Computed values

We ran DFT-HSE06 on K2TeI2Br2 (space group #59) and found that its total-energy difference E − E(ordered Fmmm) is 0.901 meV atom⁻¹.